HfMgB4 in P6/mmm, #191, (1,1) superlattice by HSE12s → computed band gap 0.00 eV
Ca2Ir3PdSn4 in P-4m2, #115 by r2SCAN → volume 21.7 Å³/atom
TiTaNiPt in P4mm, #99 by r2SCAN → formation energy -0.55 eV/atom
Mg2ZnO3 in P-3m1, #164, Zn_i center, growth conditions most conducive to defect formation by r²SCAN with HSE06 band edges (remark: further charges may be stable) → formation energy with Fermi level in mid gap 3.79 eV
Na3Tm3ZrS8 in R-3m, #166 by r2SCAN → electron effective mass 0.88 m_e
MgIn2F8 in C2/m, #12 by r2SCAN → rms displacement at 298 K (Mg, a) 0.077 Å, rms displacement at 298 K (Mg, b) 0.088 Å, rms displacement at 298 K (Mg, c) 0.081 Å, rms displacement at 298 K (In, a) 0.066 Å, rms displacement at 298 K (In, b) 0.069 Å, rms displacement at 298 K (In, c) 0.097 Å
HgBe2In2Cl6 in P-1, #2 by r²SCAN+rVV10 → energy above hull 42 meV/atom, cohesive energy 3.24 eV/atom, density 4.02 g/cm³, formation energy with spin-orbit coupling -1.256 eV/atom
ordered GeTe0.5Se0.5 in Pm, #6 by r²SCAN+rVV10 → elastic constant (C11) 54.9 GPa, elastic constant (C12) 41.2 GPa, elastic constant (C13) 4.8 GPa, elastic constant (C22) 99.0 GPa, elastic constant (C23) 6.5 GPa, elastic constant (C33) 115 GPa
TiGeSi in Cmcm, #63 by r2SCAN → superconducting temperature at other mu star (0.10) 0.00 K, superconducting temperature at other mu star (0.16) 0.00 K
IrSn in Pm-3m, #221 by RPA@r²SCAN → energy relative to the Cmcm structure 321.4 meV/atom
Ba2RhTeO6 in R-3m by r2SCAN → computed least direct gap 1.13 eV, computed band gap with spin-orbit coupling 0.84 eV
ordered Hg0.5Zn0.5S in Pmn21, #31, 300 K by r2SCAN → frequency below which heat is carried (50%) 38 cm-1, frequency below which heat is carried (90%) 119 cm-1